formula & symmetry & system & method & remark & result \\
\hline
zinc-blende InP & - & C interstitial migration, doubly positive & HSE06 & - & migration barrier (in all three dimensions) 1.33 eV \\
YFeGa₂ & Cmmm & - & r2SCAN + SOC & - & orbital moments (spins along a, Fe) 0.056 μB \\
Li₂CoNi₆Ga₃ & I4/mmm & double counting: fixed, bands: r2scan, kelvin: 600 & r2SCAN+DMFT at 600 K with a fixed double counting & - & magnetic ions' share of the states at the poorer edge of the gap by DMFT, taken as 0 if there is no gap or a wide band sets it 0.00 % \\
Sc₄TiAs₅ & I4/m & - & r²SCAN & metallic, and in good metals electrons carry most of the heat & bulk over shear modulus 1.52; longitudinal sound speed 6.02 km/s; transverse sound speed 3.56 km/s; mean sound speed 3.95 km/s; Debye temperature 435 K; minimum lattice thermal conductivity 1.0 W/(m K) \\
BeZnS₂ & I4̄2d & - & PBEsol & - & long-wavelength refractive index (mean over directions) 2.405; birefringence (extraordinary less ordinary index) -0.034 \\
SrLaCu₂Ge₁₂ & I4/mmm & -0.5% biaxial strain in the (100) plane & r²SCAN & - & density of states within about 0.4 eV of the Fermi level 0.375 states/eV per atom; energy relative to the unstrained cell 0.324 meV/atom; mean in-plane stress, positive in tension -0.354 GPa \\
SnNb₄Se₈ & C2/m & - & r2SCAN+rVV10 & - & unscreened plasma energy of free electrons 1.94 eV; least unscreened plasma energy over polarisations 0.74 eV; lowest plasmon 20.17 eV; sunlight absorbed by an opaque piece 63 %; daylight through a 10 nm film 33 %; width of hyperbolic range 0.11 eV \\
Ti2Pt2InSb & I-42d & - & r²SCAN & signs depend on the cell's orientation & piezoelectric strain coefficient (d14) 7.7 pC/N; piezoelectric strain coefficient (d36) 7.8 pC/N \\
C₁₄H₁₀O₂ & P1̄ & - & r2SCAN+rVV10 & - & elastic constant (C24) -7.4 GPa; elastic constant (C25) 0.6 GPa; elastic constant (C26) 0.9 GPa; elastic constant (C34) -2.4 GPa; elastic constant (C35) -3.2 GPa; elastic constant (C36) 1.6 GPa \\
Sr4SbI5 & C2/m & - & r2SCAN+rVV10 & - & elastic constant (C11) 46.3 GPa; elastic constant (C12) 6.4 GPa; elastic constant (C13) 6.4 GPa; elastic constant (C22) 37.3 GPa; elastic constant (C23) 13.9 GPa; elastic constant (C33) 26.3 GPa \\
Y₂Cu₅Zn₅ & Pmmm & - & r²SCAN & - & elastic constant (C44) 48.0 GPa; elastic constant (C55) 54.1 GPa; elastic constant (C66) 49.8 GPa \\
ZrRh₅As & P4/mmm & - & r²SCAN & - & formation energy -0.62 eV per atom \\
BeZnSn₂As₄ & I4̄2m & p-type transport & HSE06 + SOC & - & Seebeck coefficient at 600 K (doping 1e+18 per cm³) 494 μV/K; Seebeck coefficient at 600 K (doping 1e+19 per cm³) 310 μV/K; Seebeck coefficient at 600 K (doping 1e+20 per cm³) 168 μV/K; Seebeck coefficient at 600 K (doping 1e+21 per cm³) 72 μV/K \\
Nb₃Ru₅B₂ & P4/mbm & - & r²SCAN & - & superconducting gap 0.18 meV; gap spread 170 %; London penetration depth 89 nm; coherence length 340 nm; Sommerfeld coefficient with phonon enhancement 7.2 mJ/(K² mol of formula units); states of both spins at Fermi level 0.20 per eV per atom \\
RaPo & Fm3̄m & temperature: 300 & r²SCAN & - & lattice thermal conductivity along c at 300 K by the Boltzmann equation in r2SCAN 5.04 W/(m K) \\
YGaSnSi & P4/mmm & - & PBEsol & - & bulk modulus 74 GPa \\